r2SCAN+rVV10 predicts that HfZr3O8 in P1, triclinic (under biaxial strain of +0.75% in the (001) plane) has a theoretical minimum direct band gap of 4.557 eV.
PBEsol predicts that Mg3Ga2O6 in R3m, rhombohedral has a G_Hill of 47.40 GPa, a polycrystalline Young's modulus (Hill) of 128.7 GPa, a second-order elastic constant C11 of 220.8 GPa, a second-order elastic constant C12 of 146.0 GPa and a second-order elastic constant C13 of 94.67 GPa.